[r2SCAN] Ba2BN2Br (R-3m): unit cell volume (hexagonal axes, 18 atoms) = 459.2 Å³